Calculated properties

When a terbium substitutional on potassium in monoclinic K6O7Si2 (space group P21/c) (crystallographic site 4e, x/a = 0.29, y/b = 0.53, z/c = 0.05) is calculated with r2SCAN with HSE06 band edges (remark: further charges may be stable), the number of unpaired spins in the +2 charge state (4f electrons not counted) is 0.00 and the number of unpaired spins in the +1 charge state (4f electrons not counted) is 1. We ran r2SCAN with HSE06 band edges on a promethium substitutional on gallium in trigonal AlGaN2 (space group P3m1) and found that its number of unpaired spins in the +1 charge state (4f electrons not counted) is 1 and its number of unpaired spins in the 0 charge state (4f electrons not counted) is 0.00. When Zr on Dy's site in Sr2DyNbO6 (space group P21/c) is calculated with r2SCAN with HSE06 band edges (remark: further charges may be stable), the number of unpaired spins in the +1 charge state (4f electrons not counted) is 0.00 and the number of unpaired spins in the 0 charge state (4f electrons not counted) is 1. When a samarium substitutional on strontium in monoclinic strontium aluminum fluoride (space group P21/c) (crystallographic site 4e, x/a = 0.18, y/b = 0.22, z/c = 0.36) is calculated with r2SCAN with HSE06 band edges, the number of unpaired spins in the +1 charge state (4f electrons not counted) is 0.00 and the number of unpaired spins in the 0 charge state (4f electrons not counted) is 1.